BiSI (space group Pmmn) by derived from G₀W₀@r²SCAN (with r²SCAN's spin-orbit coupling added) => calculated absolute deviation of the G0W0 bandgap with spin-orbit coupling from 1.7 eV 0.04 eV
MgIn$_{2}$SnP$_{4}$ (magnesium indium tin phosphide) (space group P$\bar{4}$2m) by derived from G₀W₀@r²SCAN (with r²SCAN's spin-orbit coupling added) => calculated absolute deviation of the G0W0 bandgap with spin-orbit coupling from 1.7 eV 0.12 eV